DFT results

r²SCAN with HSE06 band edges run on WSi2 contact on SiGe(100) finished: electron barrier = 0.67 eV, hole barrier = 0.36 eV
r²SCAN+rVV10 with HSE06 band edges run on hexagonal WN(0001)/rhombohedral CaCO3(0001) interface (remark: this method failed a lab check: a barrier's change between two metals on one substrate) finished: electron barrier = 3.18 eV, hole barrier = 3.95 eV
r²SCAN with HSE06 band edges run on TaCr2 contact on GaSb(110) (remark: this method failed its lab check) finished: electron barrier = 0.37 eV, hole barrier = 0.17 eV
r²SCAN with HSE06 band edges run on LaTe contact on ZnO(0001) (remark: this method failed its lab check) finished: electron barrier = -1.16 eV, hole barrier = 3.66 eV
r²SCAN with HSE06 band edges run on PtTe2 contact on GaP(110) (remark: this method failed its lab check) finished: electron barrier = 1.28 eV, hole barrier = 0.95 eV
r²SCAN+rVV10 with HSE06 band edges run on TiN(001) on BaO-ended BaZrO3(001) (cubic perovskite structure) finished: electron barrier = 1.02 eV
r²SCAN+rVV10 with HSE06 band edges run on α-silicon nitride-type Si3N4(0001) with a Mo(110) overlayer finished: electron barrier = 3.67 eV
r²SCAN+rVV10 with HSE06 band edges run on fcc Cu(111)/β-Ag2MoO4(110) interface (remark: this method failed a lab check: a barrier's change between two metals on one substrate) finished: electron barrier = 1.63 eV, hole barrier = 1.86 eV
r²SCAN with HSE06 band edges run on Ru2B3 contact on Ge(110) (remark: this method failed its lab check) finished: electron barrier = 0.27 eV, hole barrier = 0.38 eV
r²SCAN+rVV10 with HSE06 band edges run on hexagonal YCu5(10-10)/tetragonal SnO2(101) interface, lattice match 2 (remark: this method failed a lab check: a barrier's change between two metals on one substrate) finished: electron barrier = -0.506 eV, hole barrier = 3.36 eV
r²SCAN+rVV10 with HSE06 band edges run on monolayer WSSe (S side down) on 1T-TaSe2 (remark: this method failed a lab check: a barrier's change between two contacts, against spectra) finished: electron barrier = 0.951 eV, hole barrier = 0.979 eV
r²SCAN+rVV10 with HSE06 band edges run on polar orthorhombic hafnia-type ZrO2(210) with a Sn(100) overlayer finished: electron barrier = 1.87 eV